PBEsol run on Ag₂HgSnS₃Se [No. 8], ε_[010] = -1%, uniaxial finished: wavenumber of the lowest-lying optical phonon at the Brillouin zone centre (negative if imaginary) = 23.97 cm⁻¹